Calculated properties

## F4 In1 Mg1 Rb1 (space group I4mm)
SevenNet-l3i5 (machine-learned potential) results
V/N: 17 Å^3/atom